DFT results

LaSi/CdSe (0001) contact; r2SCAN; interface energy -1.87 J/m²
Cd1 Mg3 Se1 Te3 (P3m1, trigonal); PBEsol; formation energy -0.79 eV per atom
Co5 Fe4 (I4/mmm, tetragonal); r²SCAN+rVV10; density 8.53 g/cm³; energy above competing phases 52 meV/atom; cohesive energy 5.10 eV/atom; states at Fermi level 0.61 per eV per atom
Bi2 O6 Sr1(0001) slab (P-31m, trigonal); r²SCAN+rVV10 (remark: perhaps lowered by a distortion); surface energy 1.61 J/m²